First-principles data

Calculations on PdPt₃Si₄ in P1̄ with PET-OMat-S (machine-learned potential) yield a GH of 63.62 GPa, a VRH Young's modulus of 169.4 GPa, a highest zone-center phonon frequency of the computed cell of 401.1 1/cm, an E − E(Pm ordering) of -1.178 meV per atom, a Poisson's ratio (Voigt–Reuss–Hill average) of 0.332 and an aggregate compressional wave velocity VP of 4.804 km/s.
Calculations on La₄SiSb₂ in I4̄2d with r2SCAN+rVV10 yield a logarithmic derivative of the magnetic moment with respect to volume of 17.8 and an inverse volume compressibility of 50.5 GPa.
Calculations on BaThF6 in Fm-3m with r2SCAN+D3(BJ) yield a low-frequency dielectric constant of 5.1.
With r2SCAN, we obtain for VPd₁₄Sn in P4/mmm a Fermi-level density of states g(EF) in the presence of SOC of 1.06 per eV per atom.
With r2SCAN shifted to the HSE06 gap, we obtain for CuPO₄ in C2/c a n∞ of 2.18, an ε_inf of 4.75, an index of refraction n for 589 nm light of 2.48, an optical anisotropy Δn in the long-wavelength limit of 0.264, a birefringence value (Δn) at λ = 589 nm of 0.264 and a photon energy at which the direct absorption coefficient reaches 1 μm⁻¹ of 2.49 eV.
With r2SCAN, we obtain for Ta₃N(101̄1) surface in P6₃22 a surface energy per unit area of 2.73 J m⁻².
Calculations on MgMnAu14 in P4/mmm with r2SCAN-L yield a density of electronic states g(E) within roughly 0.4 eV on either side of the Fermi level of 0.329 states/eV per atom, a spin polarization ratio near the Fermi energy of -12.29 % and a maximum local spin moment of 4.222 Bohr magnetons.
With r2SCAN+U, we obtain for Nd₂MnPdO₆ in P2₁/c (remark: 4f levels left out) a calculated direct gap Eg^dir of 0.65 eV.